Computed values

LiNbO3-type manganese metatitanate by BLYP -> net moment per formula unit 0.00 μB
Pd5Cu2In2 in Cmcm by r2SCAN -> net moment per formula unit 0.00 μB
L12 Ni3Pt in Pm-3m by r2SCAN -> net moment per formula unit 2.87 μB
CoPtY₃ in P2₁/c by r2SCAN -> net moment per formula unit 0.00 μB
CrNa₃O₄ in I4̄2m by PBEsol -> net moment per formula unit 1.00 μB
Tl2PuO2F4 in C2/m by r2SCAN -> net moment per formula unit 2.00 μB
AcNbO₄ in I4₁/a by r2SCAN+rVV10 -> net moment per formula unit 0.00 μB
BN in Pmc21 by r2SCAN -> net moment per formula unit 0.00 μB